At the r²SCAN level, hexagonal C1 Nb2 Si1 in P6_3/mmc shows a calculated band gap of 0.00 eV.
According to B1WC, orthorhombic ordered Mg0.75Zn0.25Se0.125S0.625Te0.25 in Fmm2 has a calculated band gap of 2.23 eV.
At the r2SCAN + spin-orbit coupling level, monoclinic Cd1 Cu2 Se3 Sn1 Te1 in Cm (remark: The undoped crystal's own electrons and holes change the coefficient by 10 μV/K or more up to 10¹⁹ per cm³ at 300 K, up to 10²⁰ at 600 K and up to 10²⁰ at 900 K, and the second set's often at heavier doping and lower temperature too. Those values, of which some even have their sign reversed, hang on the gap, and on giving electrons and holes the same relaxation time. r2SCAN usually makes a gap too narrow. HSE06 gives these bands a gap of 0.53 eV) shows a undoped carriers of each sign (300 K) of 1.1e+18 per cm³, a undoped carriers of each sign (600 K) of 6.1e+18 per cm³ and a undoped carriers of each sign (900 K) of 2e+19 per cm³.
According to HSE06, F in place of O at the interface of Au(001) on β-Ga2O3(100) (2.83×10¹⁴ per cm²) (remark: a lone dopant may differ; an idealized interface; the same calculation in r2SCAN failed its lab check on Si and Ge) has an energy relative to the main interface site (in place of O, in the interior of β-Ga2O3) of 0.86 eV, an energy relative to the main interface site (in place of O, in the fifth atomic layer of β-Ga2O3) of 0.71 eV and an energy relative to the main interface site (in place of O, in the first atomic layer of β-Ga2O3) of 0.00 eV.
At the r²SCAN level, the 189Os Mössbauer spectrum of orthorhombic intermetallic CrCo2Os in Cmcm shows an isomer shift against a source of ¹⁸⁹Ir (Os) of -1.30 mm/s.
At the r²SCAN level, monoclinic lithium uranium hafnium sulfide Li3U2HfS6 in C2/m shows a nearest neighbours (Li–S) of 2.58 Å, a nearest neighbours (Hf–S) of 2.60 Å and a nearest neighbours (U–S) of 2.77 Å.
At the HSE06 level, CoNiAgIr in Pmm2 (on the lattice of CoNiAgCu) shows a density of states within about 0.2 eV of the Fermi level of 0.332 states/eV per atom, a spin polarisation near the Fermi level of -9.98 % and a largest spin moment on one atom of 2.318 μB.
At the r2SCAN+rVV10 level, Zr2GaTe in Cmcm shows a states at Fermi level with spin-orbit coupling of 0.36 per eV per atom.
According to r2SCAN+rVV10 with HSE06 band edges, MgB4(001) on a MgSiAs2(110) substrate has a valence offset (film less substrate) of 1.55 eV and a conduction offset (film less substrate) of 0.471 eV.
At the r2SCAN+U level, cubic indium vanadium oxide In3VO6 in Ia-3 (temperature: 300) shows a share of the heat-carrying phonons' scattering that is by four-phonon collisions at 300 K by the Boltzmann equation in r2SCAN+U of 1.9 % and a free path beyond which half of the heat is carried at 300 K by the Boltzmann equation in r2SCAN+U of 6.2 nm.
At the r²SCAN level, the (001) surface of Mg4In2N in I41/amd shows a surface energy of 0.97 J/m².
According to r²SCAN, rhombohedral F3 Mo1 Na3 O3 in R3 has a vibrational free energy (50 K) of 57 meV/atom, a vibrational free energy (100 K) of 55 meV/atom, a vibrational free energy (200 K) of 44 meV/atom, a vibrational free energy (298 K) of 24 meV/atom, a vibrational free energy (600 K) of -76 meV/atom and a vibrational free energy (1000 K) of -264 meV/atom.